Computed values

| formula | symmetry | functional | remark | formation energy per atom [eV per atom] | observed |
|---|---|---|---|---|---|
| B20 RuGe | P213 | PBEsol | - | -0.32 | - |
| Fe$_4$Nb$_4$Si$_7$ | I4/mmm, tetragonal | r2SCAN | - | -0.53 | - |
| MnMg$_7$O$_8$ | P4/mmm, tetragonal | PBEsol | - | -2.61 | - |
| NaGd2OsO6 | P21/c | r2SCAN | - | -2.61 | - |
| TaBaN$_3$ | Cmcm, orthorhombic | r2SCAN | - | -0.94 | - |
| KLuO2 | R-3m | r2SCAN | - | -3.02 | - |
| TaHf$_4$ScO$_{12}$ | P2$_1$2$_1$2, orthorhombic | HSE06 | - | -3.51 | - |
| Ga$_4$K$_2$O$_7$ | P-31m, trigonal | r2SCAN | - | -2.07 | - |
| ordered Ba$_{0.5}$Ca$_{0.5}$PdAl$_2$ | Amm2, orthorhombic | r2SCAN | - | -0.63 | - |
| Ni$_{12}$NbSb$_3$ | P4/mmm, tetragonal | r2SCAN | - | -0.13 | - |
| LaMgIrZn2 | Imm2 | r2SCAN | - | -0.45 | - |
| CaIrGaSn | Amm2 | r2SCAN | - | -0.64 | - |
| Sn$_3$CuBa | I4mm, tetragonal | LDA | doubtful: it includes the strain energy of another functional's geometry | -0.44 | - |
| B2 MgLa | - | PBE | - | -0.12 | formation enthalpy = -17.991 kJ/mol, or -0.093232 eV/atom (298 K) |
| magnesiochromite (magnesium chromite) | - | r2SCAN | - | -2.64 | formation enthalpy = -1778 kJ/mol (298 K) |
| Zn$_5$Au | P-62m, hexagonal | MS2 | - | -0.13 | - |
| CdY$_2$Cl$_8$ | C2/m, monoclinic | r2SCAN+rVV10 | - | -2.34 | - |
| Y2VPt9 | P4/mmm | r2SCAN | - | -0.87 | - |
| CoSb$_2$S$_2$O$_4$F$_{12}$ | P-1, triclinic | r2SCAN+U+rVV10 | - | -2.08 | - |
| Bi$_2$TeSe$_2$ | C2/m, monoclinic | r2SCAN+rVV10 | doubtful: it includes the strain energy of another functional's geometry | -0.38 | Bi2TeSe2 (R-3m): formation enthalpy = -128 kJ/mol |
| Zn$_6$S$_5$Se | P3m1, trigonal | r2SCAN | - | -0.96 | - |
| Li8As2Se | Immm | r2SCAN | - | -0.95 | - |
| Sc5Al3 | P63/mcm | r2SCAN | - | -0.34 | - |
| Cu$_2$WBa | Pmma, orthorhombic | r2SCAN | - | 0.08 | - |
| Zn$_4$KAs$_2$P | R-3m, rhombohedral | r2SCAN+rVV10 | - | -0.36 | - |
| B2 AlPd | Pm-3m, cubic | vdW-DF3-opt2 | - | -0.88 | AlPd (phase not stated): formation enthalpy = -39 kcal/mol, or -0.846 eV/atom (298 K) |
| Pt$_4$Co | I4/mmm, tetragonal | r2SCAN-L | - | -0.05 | - |
| Bi$_2$IrY$_6$ | P-62m, hexagonal | r2SCAN+rVV10 | - | -0.79 | - |
| InPt$_2$Y | P2$_1$/m, monoclinic | r2SCAN | - | -1.03 | - |
| HfZr2FeRh2Al3 | Amm2 | r2SCAN | - | -0.70 | - |
| LaMo2Si2C | P4/mmm | vdW-DF3-opt2 | - | -0.52 | - |
| MnN$_2$S$_2$ | P-1, triclinic | r2SCAN+rVV10 | - | -0.48 | - |